Simulation summary

Ge3Si4C7 [R3m]; vdW-DF3-opt2; unit cell volume (hexagonal axes, 42 atoms): 466.8 Å³
NdGa [Cmcm]; DFT (PBE); cell volume (8 atoms): 212.2 Å³
scandium monogermanide [Cmcm]; DFT (PBEsol); unit cell volume (8 atoms): 148.6 Å³
tantalum(III) nitride [Pm-3m]; DFT (PBEsol); cell volume V (6 atoms): 74.77 Å³